1. Pt2CoAl2 (I4/mmm): PBEsol E_form -0.5 eV atom⁻¹